| crystal | symmetry | case | method | magnetization M [μB/atom] |
|---|---|---|---|---|
| SrNb₃O₆ | #182 | - | r2SCAN | 0.00 |
| K₄MgNp₃O₁₂ | #229 | - | r2SCAN+U | 0.00 |
| MnFe₃Si₄ | #146 | - | r2SCAN | 0.65 |
| Mo2Co5Rh | Amm2 | +3% biaxial strain in the (010) plane | PBEsol | 0.24 |